Calculated properties

We ran GGA-PBE on beta-Si3N4 and found that its unit cell volume (14 atoms) is 148.9 Å³.
We ran rVV10 on NbW2MoSe8 [P3m1] and found that its unit cell volume (Z = 1) is 260.8 Å³.
We ran PET-OMat-S (machine-learned potential) on Au3Ag2In2Bi3 [C2/m] and found that its cell volume V (Z = 2) is 503.3 Å³.
When Ti2FeNi [Fm-3m] is calculated with r2SCAN meta-GGA, the unit-cell volume (Z = 4) is 213.6 Å³.
We ran rev-vdW-DF2 on WO2 [C2/c] and found that its unit cell volume (12 atoms) is 134.6 Å³.
When ZrCo2Ge2 [I4/mmm] is calculated with r2SCAN meta-GGA, the volume of the conventional unit cell (Z = 2) is 144.7 Å³ and the volume per atom is 14.47 Å³.
We ran MS2 on LiAgS [F-43m] and found that its cell volume V is 213.0 Å³, its number of formula units Z is 4 and its volume per atom is 17.75 Å³.
We ran DFT-LDA on YP [Fm-3m] and found that its unit-cell volume (Z = 4) is 171.6 Å³.
When In2NP [P3m1] is calculated with PET-OMAD-S (machine-learned potential), the unit cell volume (Z = 3) is 241.3 Å³.
When YScPdPt [Amm2] is calculated with GGA-PBEsol, the volume of the conventional unit cell (8 atoms) is 159.0 Å³.
We ran MACE-MPA-0 (machine-learned potential) on InGaMgO4 [R3m] and found that its unit cell volume (hexagonal axes, 21 atoms) is 253.6 Å³.
When ScGa2AlO6 [R3] is calculated with GGA-PBE, the conventional cell volume (hexagonal axes) is 306.0 Å³, the number of atoms in the cell is 30 and the volume per atom is 10.20 Å³.
We ran SCAN on BaSrHfTiO6 [F-43m] and found that its volume of the conventional unit cell is 525.1 Å³, its number of formula units Z is 4 and its volume per atom is 13.13 Å³.
We ran AM05 on MgCd4Te5 [I-4m2] and found that its unit cell volume (20 atoms) is 700.6 Å³.
When stumpflite (PtSb) is calculated with GGA-PBEsol, the unit cell volume is 82.23 Å³, the number of atoms in the cell is 4 and the volume per atom is 20.56 Å³.
We ran r2SCAN meta-GGA on LaAgSn [F-43m] and found that its cell volume (Z = 4) is 340.0 Å³ and its volume per atom is 28.33 Å³.
When LaAuO3 [Ama2] is calculated with MACE-MPA-0 (machine-learned potential), the cell volume is 311.2 Å³ and the number of atoms in the cell is 20.
We ran GGA-PBEsol on InGa4PAs4 [Cm] and found that its volume of the conventional unit cell (20 atoms) is 462.8 Å³.
We ran r2SCAN meta-GGA on Si12O23 [P21] and found that its cell volume is 998.9 Å³ and its number of atoms in the cell is 70.
When AlInP2 [Cm] is calculated with GFN1-xTB (tight binding), the unit cell volume (16 atoms) is 380.4 Å³ and the volume per atom is 23.77 Å³.
We ran DFT-LDA on BaSrGa2Sn2 [P4mm] and found that its unit-cell volume is 171.2 Å³, its number of formula units Z is 1 and its volume per atom is 28.53 Å³.
When ZrZnSnAl [Pmmm] is calculated with PET-OMat-S (machine-learned potential), the cell volume V (4 atoms) is 76.07 Å³ and the volume per atom is 19.02 Å³.
We ran r2SCAN+U on Cs3NiO2(SeO3) [P-1] and found that its unit cell volume is 490.4 Å³, its number of formula units Z is 2 and its volume per atom is 24.52 Å³.
We ran r2SCAN meta-GGA on Li3La3Sn2S8 [R3m] and found that its unit cell volume (hexagonal axes) is 1138 Å³, its number of formula units Z is 3 and its volume per atom is 23.71 Å³.